Computed values

crystal, space group, method, remark, result
Sr2AuHg, Fm-3m, r²SCAN+rVV10, -, volume of the unit cell 457.4 Å³; number of formula units Z 4
tetragonal MnCuAs, P4/nmm, GGA-PBE, -, volume of the unit cell 86.82 Å³; number of formula units Z 2
V(NH3)O2F, Pc, r²SCAN+D4, -, volume of the unit cell 143.5 Å³; number of atoms in the cell 16
VMnFeZn, F-43m, LDA, doubtful: the cell isn't fully relaxed, volume of the unit cell (Z = 4) 178.8 Å³
ZrNb3Ta2Au4, Amm2, HSE12, -, volume of the unit cell (Z = 2) 358.9 Å³; volume per atom 17.94 Å³
GaTaO4, I41/a, r²SCAN, -, volume of the unit cell 239.0 Å³; number of formula units Z 4
wurtzite CdTe, -, r²SCAN, -, volume of the unit cell 141.2 Å³; number of formula units Z 2
Sc2IrO6, P42/mnm, r²SCAN, -, volume of the unit cell 210.1 Å³; number of formula units Z 2
Li4Mn3V(PO4)4, Pm, r²SCAN+U, -, volume of the unit cell 299.3 Å³; number of formula units Z 1
Sc3Pd2Ga4, P-6, GGA-PBEsol, -, volume of the unit cell 152.5 Å³; number of atoms in the cell 9
Nb3SeS, Cmcm, rev-vdW-DF2, -, volume of the unit cell 373.4 Å³; number of atoms in the cell 20
Rb3NiO2, P3121, r²SCAN, -, volume of the unit cell 437.9 Å³; number of atoms in the cell 18; volume per atom 24.33 Å³
Zr2PdSi2, Immm, LDA, -, volume of the unit cell 163.0 Å³; number of formula units Z 2; volume per atom 16.30 Å³
MoSeTe, P-6m2, PBE+D3(BJ), -, volume of the unit cell 130.3 Å³; number of atoms in the cell 6
Ag2Cu3Al3, C2/m, EAM (force field), -, volume of the unit cell (Z = 2) 246.7 Å³
MgAl2, Cmmm, PET-OMat-S (machine-learned potential), -, volume of the unit cell 219.7 Å³; number of formula units Z 4; volume per atom 18.31 Å³
B2 RuAl, Pm-3m, revTPSS, -, volume of the unit cell 26.48 Å³; number of formula units Z 1; volume per atom 13.24 Å³
Zr2WSi6, C222, PET-OMat-S (machine-learned potential), -, volume of the unit cell 279.1 Å³; number of formula units Z 2
cubic double perovskite Cs2AgInBr6, -, GGA-PBEsol, -, volume of the unit cell (40 atoms) 1300 Å³
Cu3Sn, Pmmn, GGA-PBE, -, volume of the unit cell 117.2 Å³; number of atoms in the cell 8
Sc3InN4, Pmmm, GGA-PBE, -, volume of the unit cell 95.39 Å³; number of formula units Z 1
CsBiIn2Br6, R3, GGA-PBEsol, -, "volume of the unit cell (hexagonal axes, 30 atoms) 1203 Å³"
CoAl2, Fm-3m, vdW-DF-C09, -, volume of the unit cell (12 atoms) 178.9 Å³
Ba3SrO4, R-3m, r²SCAN, -, volume of the unit cell (hexagonal axes) 485.3 Å³; number of formula units Z 3